First-principles data

CsMgIrCl6 in P312
functional: HSE06+BSE
energy of the lowest bright exciton: 3.120 eV